NbFe₈Al₃ (No. 156)
functional: r²SCAN
enthalpy of formation: -0.1 eV per atom

C₂₆H₁₆Te₂ (No. 13)
functional: r2SCAN+D4
enthalpy of formation: 0.0 eV per atom

LaIr₃Cu₂ (No. 191)
functional: GGA-PBEsol
enthalpy of formation: -0.3 eV per atom

ordered AlSe₀.₅S₀.₅ (No. 160)
functional: HSEsol
enthalpy of formation: -0.9 eV per atom

CaY₂O₄ (No. 227)
functional: MACE-MPA-0 (machine-learned potential)
enthalpy of formation: -3.5 eV per atom

CaNi₂Al₅ (No. 71)
functional: r²SCAN
enthalpy of formation: -0.5 eV per atom

In2TeSe (I41/amd)
functional: r2SCAN+rVV10
enthalpy of formation: -0.5 eV per atom

TiZn7 (Fm-3m)
functional: r²SCAN
enthalpy of formation: -0.1 eV per atom

LiNiAlF₆ (No. 102)
functional: r2SCAN+U
enthalpy of formation: -3.2 eV per atom

Rb₃SbCl₆ (No. 14)
functional: r2SCAN+rVV10
enthalpy of formation: -1.8 eV per atom

Na₂UF₈ (No. 139)
functional: r²SCAN
enthalpy of formation: -3.4 eV per atom

NaGeAs₃ (No. 11)
functional: r2SCAN+rVV10
enthalpy of formation: -0.2 eV per atom

Rb₂MnSnBr₆ (No. 225)
functional: r2SCAN+U+rVV10
enthalpy of formation: -1.4 eV per atom

ordered SrGa₂.₅Al₁.₅ (No. 72)
functional: r²SCAN
enthalpy of formation: -0.4 eV per atom

Fe₂Co (No. 139)
functional: HSE
remark: doubtful: it includes the strain energy of another functional's geometry
enthalpy of formation: -0.3 eV per atom

GaAlBAs₂P (No. 1), 56% unlike-species pairs, P1 ordering
functional: GGA-PBEsol
remark: doubtful: it relaxed to a cell whose proportions differ from the given one's by over 8%
enthalpy of formation: -0.1 eV per atom